[r2SCAN+rVV10] SnLa₃N (Pm3̄m): Drude plasma energy ħΩ_p = 4.13 eV, rms Fermi velocity ⟨v_F²⟩^(1/2) = 5.28 ×10⁵ m/s, figure of merit ρ_0λ = 15.2 ×10⁻¹⁶ Ω m²
[r2SCAN] L12 ZrIr3 (Pm-3m): Drude plasma energy ħΩ_p = 6.12 eV, rms Fermi velocity ⟨v_F²⟩^(1/2) = 5.96 ×10⁵ m/s, figure of merit ρ_0λ = 8.32 ×10⁻¹⁶ Ω m²